rVV10 predicts that ClHSSn (space group R3m) has a cell volume (hexagonal axes, Z = 3) of 218.3 Å³ and a volume per atom of 18.19 Å³.
LAK predicts that CoGe (space group F-43m) has a unit cell volume of 152.2 Å³ and a number of formula units Z of 4.